DFT results

crystal, symmetry, system, functional, calculated band gap [eV]
Sr3TaP3O, Pnma, -, HSE06 hybrid DFT, 1.99
Sc2O2S, P6_3/mmc, -, DD-r²SCANH, 3.60
Pb6CdS7, I4/mmm, -, HSE06 hybrid DFT, 1.21
Cs2TaSCl5, I4mm, -, DD-RSH-CAM, 5.09
ScInS3, I4_1md, start: r²SCAN, GW (G₀W₀@r²SCAN), 2.33
NaZnCrO4, I-4, -, HSE06 hybrid DFT, 2.35
Cs3La2AcSe6, C2/m, -, HSE06 hybrid DFT, 3.00
CaPd2CuAs, P4/nmm, -, HSE06 hybrid DFT, 0.00